Calculated properties

CaPtAs2O8 (C2/m), -1% biaxial strain in the (001) plane | PBEsol | lowest optical phonon at the zone centre (negative if imaginary) 41.49 cm⁻¹ | mean electronic relative permittivity 4.297 | long-wavelength refractive index (mean over directions) 2.073